Calculated properties

[MACE-MPA-0 (machine-learned potential)] Rb2MoOBr5 (I4mm, #107) (remark: doubtful: it relaxed to a cell whose proportions differ from the given one's by over 8%): unit cell volume (18 atoms) = 594.1 Å³
[r²SCAN] RbGeVCl6 (P312, #149): unit cell volume = 268.7 Å³, number of formula units Z = 1
[HSE06] VPd2 (Immm): unit cell volume (Z = 2) = 83.86 Å³
[r²SCAN] KTl2PaF8 (I-4m2, #119): unit cell volume = 448.6 Å³, number of atoms in the cell = 24
[r²SCAN+U] NaMnNpBr6 (P-31c, #163): unit cell volume = 579.4 Å³, number of atoms in the cell = 18
[r²SCAN+rVV10] Sn3O4 (P2_1/c, #14): volume of the conventional unit cell (14 atoms) = 226.0 Å³
[r²SCAN] SrSe2 (Pnnm, #58): unit cell volume = 200.9 Å³, number of atoms in the cell = 6
[r²SCAN] Na2ICl3 (R-3m, #166): unit-cell volume (hexagonal axes) = 504.5 Å³, number of formula units Z = 3
[r²SCAN] Ba5Sr2Zn (Pbam): cell volume = 885.3 Å³, number of formula units Z = 2
[PBEsol] La3AlO (Pm-3m): unit-cell volume = 122.8 Å³, number of atoms in the cell = 5
[r²SCAN+D3(BJ)] AsP (P3m1, #156): volume of the unit cell = 45.44 Å³, number of formula units Z = 1
[r²SCAN] Au4Ag4Pb (I4/mmm, #139): cell volume (Z = 2) = 334.6 Å³
[PET-OMat-S (machine-learned potential)] SrAg2GeS4 (I222, #23): unit cell volume = 371.5 Å³, number of atoms in the cell = 16
[r²SCAN] Mg2SnSiP4 (I-4, #82): cell volume V = 366.2 Å³, number of formula units Z = 2
[WC] Cd2SSe (Cm): unit cell volume = 213.1 Å³, number of formula units Z = 2
[PBEsol] Au3In2Sb (Cmcm, #63): unit cell volume = 534.3 Å³, number of formula units Z = 4
[r²SCAN+U] Cs4Mn3V4O15 (C2/m, #12): cell volume = 981.2 Å³, number of atoms in the cell = 52, volume per atom = 18.87 Å³
[rigid-ion Morse (force field)] ordered Si0.25Ge0.75O2 (Immm, #71): cell volume V = 219.5 Å³, number of atoms in the cell = 24
[LDA] Sn3GeSi8 (Cm, #8): conventional cell volume = 584.2 Å³, number of atoms in the cell = 24
[LDA] HgB2CSi (Pmn2_1, #31): cell volume V (10 atoms) = 130.8 Å³
[PBEsol] BaSrBi2S5 (Cm, #8): conventional cell volume = 514.9 Å³, number of formula units Z = 2, volume per atom = 28.60 Å³
[HISS+SOC] ZrNb3C4 (Pm-3m, #221): unit cell volume (Z = 1) = 90.87 Å³
[PET-OMat-S (machine-learned potential)] Ru3Cu2NiAl6 (Cmmm, #65): conventional cell volume (24 atoms) = 317.6 Å³
[rev-vdW-DF2] r-BN (R3m): volume of the unit cell (hexagonal axes, Z = 3) = 53.41 Å³
[PBEsol] LaAlSi (I4_1md, #109): volume of the conventional unit cell = 266.5 Å³, number of formula units Z = 4, volume per atom = 22.21 Å³
[r²SCAN] KFeZrS3 (Cmcm, #63): unit cell volume = 524.9 Å³, number of formula units Z = 4, volume per atom = 21.87 Å³
[r²SCAN] cubic double perovskite Ba2YBiO6: unit-cell volume (40 atoms) = 636.8 Å³, volume per atom = 15.92 Å³
[r²SCAN+U] ZnCrP2O7 (P2_1/c, #14): volume of the unit cell (Z = 4) = 506.9 Å³
[LDA] ScSbSe (P4/nmm): volume of the unit cell (6 atoms) = 136.5 Å³
[PBEsol+U] PbAl2TiO6 (I-42m, #121): volume of the conventional unit cell (20 atoms) = 202.8 Å³
[PBE] GeAs2S2Te2 (Imm2, #44): cell volume (14 atoms) = 357.9 Å³
[PBE+U] GdHo2AlO6 (Cmc2_1, #36): volume of the unit cell (40 atoms) = 535.2 Å³, volume per atom = 13.38 Å³